When Si$_{0.65}$Ta$_{0.35}$O$_{2.175}$ glass is calculated with DFT (r2SCAN) (remark: a learned potential made the glass), the formation energy E$_f$ is -2.921 eV per atom.

We ran DFT (r2SCAN) on Si$_{0.66}$Y$_{0.19}$Al$_{0.15}$O$_{1.83}$ glass (remark: a learned potential made the glass) and found that its formation energy E$_f$ is -3.102 eV per atom.

We ran DFT (r2SCAN) on Si$_{0.59}$Y$_{0.41}$O$_x$N$_y$ glass (N/(N+O) = 0.23) (remark: a learned potential made the glass) and found that its formation energy E$_f$ is -2.825 eV per atom.

When melt-quenched amorphous Si$_{0.65}$Sc$_{0.27}$Ta$_{0.08}$O$_{1.9}$ is calculated with DFT (r2SCAN) (remark: a learned potential made the glass), the formation energy E$_f$ is -3.094 eV per atom.

When Si$_{0.66}$Al$_{0.27}$Ti$_{0.07}$O$_{1.865}$ glass is calculated with DFT (r2SCAN) (remark: a learned potential made the glass), the formation energy E$_f$ is -2.969 eV per atom.

We ran r²SCAN+D3 on Sb$_6$Se$_{23.2}$Si$_{19}$Te$_{51.8}$ glass (remark: a learned potential made the glass) and found that its formation energy E$_f$ is -0.093 eV per atom.